Simulation summary

Formula	Space group	Theory	Result
HfPb2	Cmcm	r2SCAN+SOC	conventional cell volume 298.4 Å³; number of atoms in the cell 12
Ba4YMg5	P4/mmm, #123	DFT (r2SCAN)	conventional cell volume 384.1 Å³; number of atoms in the cell 10; volume per atom 38.41 Å³
marcasite-type osmium diphosphide	-	revPBE	conventional cell volume 90.48 Å³; number of atoms in the cell 6
bismuthinite (bismuth sulphide)	Pnma, #62	r2SCAN+D3(BJ)	conventional cell volume 500.4 Å³; number of formula units Z 4
CaIrPb2	Cmcm, #63	PET-OMAD-S (machine-learned potential)	conventional cell volume (16 atoms) 380.6 Å³
MnFeGe2	P21, #4	DFT (r2SCAN)	conventional cell volume 108.8 Å³; number of atoms in the cell 8
Pr3Pt3Bi4	I-43d	DFT (r2SCAN)	conventional cell volume (Z = 4) 1052 Å³
β-disodium disulfide	P63/mmc, #194	DFT (PBEsol)	conventional cell volume (8 atoms) 173.5 Å³
Nb4C3N	Pm-3m, #221	DFT (r2SCAN)	conventional cell volume (Z = 1) 90.70 Å³
RuNiSi4	P4/mmm	PET-OMAD-S (machine-learned potential)	conventional cell volume (6 atoms) 83.02 Å³
dolomite-type BaB2TiO6	-	DFT (PBEsol)	conventional cell volume (hexagonal axes, 30 atoms) 356.9 Å³
CaFeF5	C2/c, #15	r2SCAN+U	conventional cell volume 405.4 Å³; number of formula units Z 4
AgCoAl	R3m, #160	DFT (PBEsol)	conventional cell volume (hexagonal axes) 124.3 Å³; number of formula units Z 3
SnGeN2	Ima2, #46	PET-MAD-S 1.6 (machine-learned potential)	conventional cell volume 221.1 Å³; number of formula units Z 4
GaAl3P3As	P3m1, #156	mBEEF	conventional cell volume 167.8 Å³; number of atoms in the cell 8
Sc2ZrZnN	P4/mmm	N12	conventional cell volume (5 atoms) 82.95 Å³
LaAgSb2	P4/nmm, #129	PET-MAD-S 1.6 (machine-learned potential)	conventional cell volume (Z = 2) 213.5 Å³
calomel (mercury monochloride)	-	r2SCAN+D3(BJ)	conventional cell volume 217.9 Å³; number of atoms in the cell 8
zinc-blende lead monoselenide	-	PBEsol+D3(BJ)	conventional cell volume 313.0 Å³; number of atoms in the cell 8
GeCrTe3	R-3, #148	PBE+D3(BJ)	conventional cell volume (hexagonal axes, Z = 6) 793.7 Å³
SnPbGe2	Pmc21	DFT (r2SCAN)	conventional cell volume 242.0 Å³; number of atoms in the cell 8
rock-salt caesium fluoride	-	r2SCAN+rVV10	conventional cell volume 211.0 Å³; number of atoms in the cell 8
Sc2Cu2In	P4/mbm, #127	DFT (LDA)	conventional cell volume 167.2 Å³; number of formula units Z 2
Ca3La2N4	C2/c, #15	DFT (r2SCAN)	conventional cell volume 684.4 Å³; number of atoms in the cell 36
W4S5Se3	P3m1, #156	HSE06+D3(BJ)	conventional cell volume (12 atoms) 210.5 Å³
In6N5P	Cm, #8	MACE-MPA-0 (machine-learned potential)	conventional cell volume 420.4 Å³; number of formula units Z 2; volume per atom 17.51 Å³
FeMn4Ge3	P4/mmm, #123	DFT (PBEsol)	conventional cell volume 95.35 Å³; number of atoms in the cell 8
Sc3Ag2	I4/mmm, #139	PET-OMat-S (machine-learned potential)	conventional cell volume (10 atoms) 214.6 Å³; volume per atom 21.46 Å³
SnSi2Ge3	P3m1, #156	DFT (PBEsol)	conventional cell volume (Z = 1) 142.7 Å³
Na2Te	Fm-3m	DFT (PBE)	conventional cell volume 393.1 Å³; number of atoms in the cell 12
Si2O3Br2	R3, #146	DFT (r2SCAN)	conventional cell volume (hexagonal axes, 42 atoms) 886.2 Å³
Ge2ZrTiO6	Pmm2	DFT (PBEsol)	conventional cell volume 130.1 Å³; number of atoms in the cell 10; volume per atom 13.01 Å³